First-principles data

NaCr2OF5 (Pmc21) by r²SCAN+U → mass per unit volume 3.73 g/cm³, E_hull (compound itself excluded from the hull) 101 meV per atom
aluminum thiophosphate (C2/m, no. 12) by r²SCAN+rVV10 → CB effective mass mn* within the layers 0.48 m_e, conduction-band density-of-states effective mass 1.3 m_e, Nc at 300 K 3.6e+19 cm^-3, splitting between the lowest and second-lowest conduction bands 0.13 eV, effective mass of holes 1.3 m_e, in-plane hole effective mass m*h,∥ 1.0 m_e
TlNdMgCl6 (P-31c, no. 163) by r²SCAN+rVV10 shifted to the HSE06 gap (remark: 4f levels left out) → lowest photon energy with direct absorption coefficient α_dir ≥ 1 μm⁻¹ 5.37 eV, computed optical absorption onset relative to Eg 0.33 eV, lowest photon energy with direct absorption coefficient α_dir ≥ 10 μm⁻¹ 5.54 eV, optical absorption coefficient for vertical transitions at a wavelength of 589 nm 0.00 per μm, limiting efficiency of a 0.5-micrometre-thick solar cell based on the direct absorption spectrum 0.0 %
HoCuIn (P-62m, no. 189) by r2SCAN → frequency of the highest phonon mode 201 cm-1, centroid of the phonon DOS 115 cm-1, Debye temperature from the mean lattice vibrational frequency 221 K, largest phonon DOS gap 9 cm-1, ZPVE 21.4 meV per atom, specific heat at constant volume at 298 K 0.212 J/g·K
GdPdSb2 (P4/nmm) by r2SCAN → volume dependence of the magnetic moment, ∂ln m/∂ln V 0.02, bulk modulus B 72.3 GPa
strontium carbide-II (C2/c, no. 15) by r2SCAN → ΔEf -0.14 eV per atom [experimental value: SrC2 (tetragonal, I4/mmm): formation enthalpy -84.5 kJ/mol (298 K)]
CsYHgBr6 (P312, no. 149) by r2SCAN → ΔEf -1.73 eV per atom
Co2ZnGa (P4/mmm, no. 123) by r²SCAN + SOC → magnetocrystalline anisotropy K 3.73 MJ/m³, magnetic anisotropy ΔE 0.55 meV per magnetic atom
Y2Mn12P7 (P-6, no. 174) by r2SCAN → volume 14.1 Å3/atom
MgZrIn (Amm2) by r2SCAN → average interband ε₂ between 800 and 2500 nm 31
NaCaN (Pnma, no. 62) by r2SCAN → ΔEf -0.48 eV per atom
Rh2InAl (Fm-3m), (221) surface by r²SCAN+rVV10 → surface energy γ 2.03 J/m2
LaRuIr2Ga4 (R-3m, no. 166) by r2SCAN → ΔEf -0.60 eV per atom
US4I (P-1, no. 2) by r²SCAN+rVV10 → mean Bader charge on uranium atoms 2.04 e, mean Bader charge on sulfur atoms -0.41 e, mean Bader charge on iodine atoms -0.39 e
Cs3TaS4 (Pnma, no. 62) by r²SCAN+rVV10 → closest Ta–S contact distance 2.27 Å, closest Cs–S contact distance 3.44 Å
tricopper silicide (Imm2, no. 44) by r2SCAN → Vzz(Si) 1.98 ×10²¹ V/m², EFG asymmetry parameter η at the Si site 0.97
Ti8C5 (R-3m, no. 166) by r2SCAN → Ti 3d projected DOS at the Fermi level (states/eV per Ti atom) 0.50, C 2p projected DOS at the Fermi level (states/eV per C atom) 0.040
(Al2O3)0.393(SiO2)0.571(B2O3)0.036 glass by r²SCAN+rVV10 (remark: a learned potential made the glass) → dielectric constant (electronic part) 2.48, total static dielectric constant 5.87
Sr3AlSb3 (Cmce, no. 64), for T = 600 K by r²SCAN+rVV10 → size of cubic forces relative to harmonic forces in per cent for classical thermal motion 28, percent 4-phonon contribution to τ⁻¹ of heat-carrying phonons 12, percentage contribution of tunneling to thermal conductivity 23
Ti2AlN MAX phase by r²SCAN+D3 → ΔEf -1.32 eV per atom
Au2AgGe (Fm-3m, no. 225) by r2SCAN → mean Bader charge on gold atoms -0.34 e, mean Bader charge on silver atoms 0.26 e, mean Bader charge on germanium atoms 0.43 e
Fr2(O2)F6 (P1, no. 1) by r2SCAN → conduction-band density-of-states effective mass 9.8 m_e, Nc at 300 K 7.7e+20 cm^-3, splitting between the lowest and second-lowest conduction bands 0.13 eV, effective mass of holes 2.3 m_e, mdh* 9.6 m_e, valence band effective density of states Nv at 300 K 7.5e+20 cm^-3
ordered Sc0.25In0.75N (P-43m, no. 215) by PBEsol → Poisson's ratio νH in the Hill approximation 0.347, longitudinal sound velocity vl (polycrystalline) 5.766 km/s, polycrystalline shear wave velocity 2.787 km/s, Debye temperature from elastic constants 377.4 K
monoclinic RbYW2O8 by HSE06 → computed smallest direct band-gap energy Eg,dir 5.15 eV, computed band gap including spin-orbit coupling 5.12 eV, computed lowest direct bandgap including spin-orbit interaction 5.12 eV
La3NiInS7 (P63) by r2SCAN → average Bader volume per La atom 20.9 Å3, average Bader volume per Ni atom 11.0 Å3, average Bader volume per In atom 17.4 Å3, average Bader volume per S atom 27.4 Å3
zinc sulfide (P42/mnm, no. 136) by G0W0 with spin-orbit coupling → computed bandgap 3.82 eV [experimental value: ZnS (phase not stated): band gap 3.8 eV (direct)]
CaSn2F6 (P-1) by GW (G0W0 from r²SCAN) → computed smallest direct band-gap energy Eg,dir 5.86 eV, quasiparticle residue at the top of the valence band 0.81, QP weight at the CBM 0.83, computed band gap including spin-orbit coupling 5.76 eV, computed lowest direct bandgap including spin-orbit interaction 5.84 eV
Cd2Hg2ZnS5 (I-4m2), -1.5% biaxial strain in the (001) plane by r²SCAN+rVV10 → energy relative to the unstrained structure 1.685 meV per atom, mean in-plane stress σ∥ (positive = tensile) -0.763 GPa
In2Al3P4Sb (Imm2, no. 44) by PBEsol → polycrystalline shear wave velocity 3.057 km/s, Debye temperature from elastic constants 351.9 K
vertical molybdenum ditelluride/PbBi2Te4 heterostructure of monolayers by r²SCAN+rVV10 with HSE06 band edges (remark: unreliable, as it has next to no gap) → Ec(MoTe2) - Ec(PbBi2Te4) 1.18 eV
Hf3Co6Si2 (Im-3m, no. 229) by r2SCAN → mean Bader charge on hafnium atoms 1.38 e, mean Bader charge on cobalt atoms -0.56 e, mean Bader charge on silicon atoms -0.40 e
BaCuZn4 (C2/m) by r2SCAN → wavelength at the reflectance minimum 670 nm, reflectance at the dip minimum 62 %